IrV2C in P6_3/mmc by r²SCAN => unit cell volume 91.04 Å³, number of atoms in the cell 8, volume per atom 11.38 Å³
Sr4As in Pm-3m by HSE06 => unit cell volume (Z = 1) 238.5 Å³, volume per atom 47.70 Å³
InFe3O6 in Pc by r²SCAN => volume of the unit cell 213.2 Å³, number of atoms in the cell 20
Th2OsGe2 in C2/m by r²SCAN => cell volume V (Z = 4) 463.2 Å³
HgPb2Sn2Te5 in Cm by PET-OMat-S (machine-learned potential) => cell volume 664.9 Å³, number of formula units Z 2
NiAg2Sr2O2Se2 in I4/mmm by MS-PBEl (remark: doubtful) => volume of the conventional unit cell (18 atoms) 331.9 Å³
pyrochlore calcium pyrotantalate by vdW-DF2 => unit cell volume 1209 Å³, number of formula units Z 8
GaScTe2Se in P2_1/c by r²SCAN+rVV10 => unit cell volume (Z = 8) 1170 Å³
YHg in Pm-3m by PET-OMAD-S (machine-learned potential) => volume of the conventional unit cell (Z = 1) 49.18 Å³
β-Mo2Bi2O9 by RPBE => volume of the conventional unit cell 1745 Å³, number of atoms in the cell 104
In2CuBa3 in C2/c by r²SCAN => unit cell volume (Z = 4) 920.6 Å³
Au2LiSbI6 in P4/m by PBE => unit cell volume 384.7 Å³, number of atoms in the cell 10